Q: What does optB88-vdW give for rhombohedral Pb2In2Te3 (R-3m)?
A: The computed minimum vertical gap between the valence and conduction bands is 0.35 eV.

Q: What does r2SCAN+U give for monoclinic La2NiTcO6 (P2_1/c)?
A: The computed minimum vertical gap between the valence and conduction bands is 1.99 eV.

Q: What does HSE06 give for rhombohedral LuAl3O6 (R3)?
A: The computed minimum vertical gap between the valence and conduction bands is 6.99 eV.

Task: estimate the r2SCAN+U result for trigonal MgCoF6 (P-31c).
Answer: computed minimum vertical gap between the valence and conduction bands 1.95 eV